Calculated properties

Formula & Space group & System & measured & Method & Result \\
\hline
beryllium-doped BP with a dopant concentration of 10^19.1 cm⁻³, grown at 1100 °C and anion share 0.7 & - & - & - & VASP (PBEsol with hybrid band edges) & log10 of the holes per cm³ 18.91; log10 of the compensating charge per cm³ 15.75; supersaturation 0.240 eV \\
Pb2Bi & Immm & - & - & r²SCAN & density 10.96 g/cm³; energy above competing phases 65 meV/atom; cohesive energy 2.57 eV/atom; states at Fermi level 0.56 per eV per atom \\
monoclinic RbAgZnS2 & P2_1/c, No. 14 & - & - & r2SCAN+rVV10 & formation energy -0.86 eV per atom \\
rhombohedral CrCl3 & R-3 & sheet, 1 layer & - & rev-vdW-DF2 & cleavage energy 0.22 J/m² \\
rhombohedral KCu3S2 & R-3m, No. 166 & - & KCu3S2 (CsAg3S2 type, C2/m): density = 4.46 g/cm³ (X-ray density, X-ray diffraction) & PBE & density 3.13 g/cm³; energy above competing phases 12 meV/atom; cohesive energy 3.44 eV/atom \\
tetragonal Hf4CN2 & I4/mmm, No. 139 & - & - & PET-OMat-S (machine-learned potential) & formation energy -1.37 eV per atom \\
orthorhombic CsPdGaSe3 & Cmcm, No. 63 & - & - & r2SCAN+rVV10 & formation energy -0.78 eV per atom \\
RbCrCl3 & I4/mcm & kelvin: 600 & - & PBEsol+DMFT on the frontier bands at 600 K, paramagnetic & paramagnet's gap by DMFT on the frontier bands 2.3 eV; paramagnet's lasting local moment along one axis by DMFT on the frontier bands 4 μB; instantaneous local moment along one axis by DMFT on the frontier bands 3.99 μB \\